crystal, symmetry, case, method, remark, result
ThMgIr₂H₆ (thorium magnesium iridium hydride), "R3̄m, #166", -, DFT-r2SCAN, -, hole effective mass in the ab plane 0.36 m₀; mh* along c 0.53 m₀
MgNi₄O₈ (magnesium nickel oxide), "R3̄m, #166", -, r2SCAN+U, -, "high-frequency edge of the phonon DOS 683 1/cm; ωLO,max at Γ 675 1/cm; average phonon wavenumber 442 1/cm; Debye characteristic temperature from the first moment of the phonon spectrum 847 K; maximum phonon gap width Δω_max 0 1/cm; zero-point vibrational energy 82.2 meV per atom"
CoYTeO₆, "P3̄1c, #163", temperature: 600 K, r2SCAN+U, -, 50% thermal conductivity accumulation frequency 81 1/cm; 90% thermal conductivity accumulation frequency 218 1/cm
OsCuLaSrO₆, "P1, #1", -, DFT-r2SCAN, -, effective mass of holes at 12° to the b-axis 1.8 m₀; effective mass of holes at 15° to the a-axis 3.3 m₀; hole effective mass at 10 degrees from the direction perpendicular to the ab plane 9.5 m₀
Mg2Mo3O8, P63mc, "Mg on Mo's site, in the growth that favours it most", r2SCAN with HSE06 band edges, further charges may be stable, "E_f(q = 0, EF = E_VBM) 1.39 eV"
cubic zinc dioxide, -, holes, r2SCAN with spin–orbit coupling, -, thermopower at 600 K for a doping level of 1e+18 cm⁻³ 724 uV/K; thermopower at 600 K for a doping level of 1e+19 cm⁻³ 526 uV/K; thermopower at 600 K for a doping level of 1e+20 cm⁻³ 330 uV/K; thermopower at 600 K for a doping level of 1e+21 cm⁻³ 154 uV/K
Y₃O₃Te, "R3̄, #148", -, DFT-r2SCAN, -, distance to the convex hull 107 meV per atom; crystal binding energy relative to isolated atoms 6.45 eV/atom; mass density 5.34 g/cm^3; ΔEf with SOC -3.137 eV/atom
Y₃Si₂O₈Cl, "Pnma, #62", -, DFT-r2SCAN, -, "Eg (r2SCAN, no SOC) 5.20 eV"